When MnAl2SeS3 [P1] (absolute temperature 600 K) is calculated with DFT (r2SCAN), the median mean free path Λ of thermal energy carriers is 52 nm, the thermal-conductivity-weighted median phonon group velocity is 2.9 km s⁻¹ and the median heat-carrier lifetime is 17 ps.
When SrCu2AlSi [Imm2] is calculated with DFT (r2SCAN), the DOS at the Fermi level is 0.37 per eV per atom.
When CsAgTe [P6_3/mmc] is calculated with DFT-PBEsol, the elastic tensor component C13 is 11.08 GPa, the elastic tensor component C33 is 32.02 GPa, the elastic tensor component C44 is 11.92 GPa, the Hill-averaged Poisson ratio is 0.264, the polycrystalline longitudinal elastic wave velocity v_l is 2.884 km s⁻¹ and the transverse sound velocity v_t of the polycrystalline aggregate is 1.632 km s⁻¹.
When CrIrO4 [I4_1md] is calculated with r2SCAN+U, the DOS(E_F) (with SOC) is 0.41 per eV per atom.